Reported measurements

| compound | cell volume V [Å³], experimental |
|---|---|
| Tl3PbCl5 (tetragonal, P41, 36 atoms per cell, single crystal, X-ray diffraction) | 1064 |